r2SCAN+rVV10 predicts that stannite-type Cu2FeSnSe4 has a magnetic moment of 0.00 μB/formula unit.
DFT-LDA gives the zinc cadmium nickel oxide ZnCdNi4O8 (space group F-43m, #216) (remark: another spin order may be lower) a total magnetic moment of 3.44 μB/formula unit.
r2SCAN meta-GGA predicts that Zr6FeCu intermetallic (space group I4/mmm, #139) has a net moment of 0.00 μB/formula unit.
HSE06 hybrid DFT gives calcite-type GaBO3 (space group R-3c, #167) a total magnetic moment of 0.00 μB per formula unit.